{"compound": "vanadium aluminum carbide (0001) deposited on bismuth telluride (0001)", "method": "r2SCAN+rVV10", "shortest film–substrate distance [angstrom]": 2.59}
{"compound": "RuSi₂", "space_group": "No. 64", "system": "p-type carriers", "method": "r2SCAN + SOC", "remark": "The undoped crystal's own electrons and holes change the coefficient by 10 μV/K or more up to 10¹⁸ per cm³ at 900 K, and the second set's often at heavier doping and lower temperature too. Those values hang on the gap, and on giving electrons and holes the same relaxation time. HSE06 gives these bands a gap of 1.13 eV", "max. power factor/τ (Seebeck magnitude ≥ 100 μV/K, T = 300 K) [×10¹⁰ W/(m K² s)]": 1.7, "max. power factor/τ (Seebeck magnitude ≥ 100 μV/K, T = 600 K) [×10¹⁰ W/(m K² s)]": 26}
{"compound": "TiSbO2", "space_group": "Cmc21", "method": "r2SCAN+U", "volume per atom [Å³/atom]": 15}
{"compound": "CuGe₂As₃", "space_group": "No. 9", "system": "(101) surface", "method": "r²SCAN", "remark": "on the second side of (101), with the saddle 0.16 eV below the gas", "dissociative adsorption barrier of gas-phase H₂O (r2SCAN) [eV]": 0.00}